Computed values

| Compound | Space group | System | Method | Result |
|---|---|---|---|---|
| NdCuSi | P6_3/mmc | - | DFT (r2SCAN) | B_0 94 GPa |
| TlW2MoO8 | P-3m1 | - | r2SCAN+U | energy above the ground-state hull 26 meV/atom; D_calc 6.05 g/cm3 |
| ScRh3Al2 | P4/mmm | - | DFT (r2SCAN) | avg. Bader vol. (Sc) 9.6 Å3; avg. Bader vol. (Rh) 21.6 Å3; avg. Bader vol. (Al) 5.7 Å3 |
| Al4As3Sb | Pmm2 | at 1.5 GPa | GFN1-xTB (tight binding) | cell volume per atom 22.1 Å3/atom |
| Ba2InF8 | P-1 | - | DFT (r2SCAN) | unsigned quadrupole coupling constant (QCC) of In 123 MHz; highest NQR transition frequency for In 20.2 MHz |
| LiTl2AlCl6 | Fm-3m | - | r2SCAN+SOC | spin-orbit-induced spin splitting in the valence band 0.00 meV; valence-band spin-splitting coefficient α 0.00 eV Å; magnitude of the conduction-band spin splitting 0.00 meV; conduction-band spin-splitting coefficient α 0.00 eV Å |
| Sc2Ru12P7 | P-6 | Se replacing P (SeP) (7-fold site), sublattice concentration 1/14 | DFT (r2SCAN) | electronic density of states near the Fermi level (within about 0.4 eV) 0.447 states/eV per atom |
| Ca2LaRuO6 | Pc | - | DFT (r2SCAN) | site magnetic moment (max.) 1.60 μB; μ_0M_s 0.00 T; energy gain of the FM state over the most stable alternative spin configuration -15 meV per magnetic atom |